Calculated properties

K₂VO₂(PO₄) (space group P2₁/c) / r²SCAN / bulk/shear modulus ratio 1.84 / vl 3.93 km/s / vt 2.21 km/s / average sound velocity 2.46 km/s / ΘD 289 K / κL,min 0.73 W/(m·K)
Ba₂Ag₂Au₁₅ (space group R-3m) / r²SCAN / unscreened plasma energy of the conduction electrons 3.95 eV / smallest eigenvalue of the unscreened plasma frequency tensor 3.63 eV / −ε′/ε″ (633 nm) 1.1 / solar-weighted absorptance of an optically thick sample 32 % / fraction of daylight transmitted by a 10-nm-thick film 44 % / width of the hyperbolic frequency range 0.00 eV
Ba₂CoPdO₆ (space group C2/m) / r2SCAN+U (remark: has imaginary modes) / phonon ω_min (imaginary modes negative) -431 cm-1
Nb₂OsB₂ (space group P4/mnc) / r²SCAN / ε2 at 3 eV excluding the intraband (Drude) term 19 / ε2 at 5 eV excluding the intraband (Drude) term 15
Ta7W (space group R-3m) / r2SCAN+rVV10 / volume per atom 17.6 Å³/atom
In2O3 (space group Pbcn), holes / HSE06 + spin-orbit coupling / maximum PF/τ at 300 K 28 ×10¹⁰ W/(m K² s) / maximum PF/τ at 600 K 31 ×10¹⁰ W/(m K² s) / maximum PF/τ at 900 K 32 ×10¹⁰ W/(m K² s)
RbAgZrBr6 (space group P-31c) / r2SCAN+rVV10 / calculated Eg^dir 2.25 eV
VIrAl₂ (space group Fm-3m) / r²SCAN / a-axis length 6.071 Å
K2Pd3Se4 (space group Fddd), at 300 K / r2SCAN+rVV10 / upper cut-off frequency enclosing 50% of the integrated spectral thermal conductivity κ(ω) 39 cm-1 / upper cut-off frequency enclosing 90% of the integrated spectral thermal conductivity κ(ω) 97 cm-1
CoV₂S₄ (space group C2/m) / r²SCAN / μ_0M_s 0.10 T / spin polarization P at the Fermi energy 100 %
Cu₆Sn₅ (001)/YAg (100) interface / r2SCAN+rVV10 / ideal work of separation 2.77 J/m2 / minimum atom–atom distance between film and substrate 2.81 Å / contact potential difference 1.14 eV
UFeAl₂ (space group Cmcm) / r2SCAN, quasi-harmonic to first order / mean linear thermal expansion coefficient at 300 K from r2SCAN 10.95 ppm/K / mean αL (r²SCAN, 300–1000 K) 11.7 ppm/K / thermodynamic Gruneisen parameter γth at T = 300 K from the r2SCAN meta-GGA 1.46 / thermal pressure coefficient αK_T at 300 K calculated with r²SCAN 3.28 MPa/K
BaSrAmHfO₆ (space group P-1) / r²SCAN / μ_0M_s 0.38 T
PrAl₂Si₂ (space group P-3m1) / r²SCAN / unscreened plasma energy of the conduction electrons 4.45 eV / smallest eigenvalue of the unscreened plasma frequency tensor 1.90 eV / first (lowest) plasmon energy 14.79 eV / interband absorption edge 0.38 eV / solar-weighted absorptance of an optically thick sample 49 % / fraction of daylight transmitted by a 10-nm-thick film 27 %
Hf₃O₃N₂ (space group Cmc2₁) / r²SCAN / elastic tensor component C11 319 GPa / elastic tensor component C12 159 GPa / elastic tensor component C13 127 GPa / elastic tensor component C22 347 GPa / elastic tensor component C23 105 GPa / elastic tensor component C33 306 GPa
MgAg₂Au₂ (space group C2/m) / r²SCAN / colour parameter L* 91 / color coordinate a* 0.00 / b* (CIELAB color) 15 / chroma C* 15
Fe8Ir (space group I4/mmm), (110) surface / r²SCAN / surface energy σ 2.50 J/m2
ordered W₀.₅Mo₀.₅O₂ (space group P-1), temperature: 300, mass of: W, mass: 96.0 / Boltzmann equation in the hybrid HSE06, with W's mass set to 96 / HSE06-BTE average phonon linewidth normalized by frequency at 300 K with mass substitution on one element 0.74 % / off-diagonal share of the phonon thermal conductivity at 300 K in an HSE06 BTE calculation with the mass of one atomic species changed 0.94 % / HSE06-BTE ratio of four-phonon to total scattering for heat-conducting modes at T = 300 K, with the mass of one atomic species altered 2.1 % / phonon mean free path at 50% cumulative lattice thermal conductivity at 300 K (BTE, HSE06, one element's mass changed) 75.7 nm
InTe₂ (space group C2/m) / r2SCAN+rVV10 / average volume of indium atoms by Bader partitioning 20.9 Å^3 / average volume of tellurium atoms by Bader partitioning 38.4 Å^3
hexagonal cadmium sulfide (10-10)/barium tungstate (101) heterostructure / r2SCAN+rVV10 with HSE06 band edges / valence-band edge of CdS above that of BaWO₄ 1.62 eV / conduction-band edge of CdS above that of BaWO₄ -2.41 eV
MgNiSiO4 (space group Pnma) / r2SCAN+U / volume per atom 10.3 Å³/atom
ScCrCAs (10-10) surface (space group P6₃mc) / r²SCAN / vacuum work function 4.62 eV
MnSeTe, sheet, bilayer, 0° twist, Se atop Se / LDA / density of electronic states g(E) within roughly 0.2 eV on either side of the Fermi level 0.636 states/eV per atom / electron spin polarization in an energy window around EF -14.15 % / highest spin moment of any atom 2.922 μ_B
Sc₂TaCo₉ (space group R-3m) / r²SCAN / electronic density of states at the Fermi level N(EF) 1.10 per eV per atom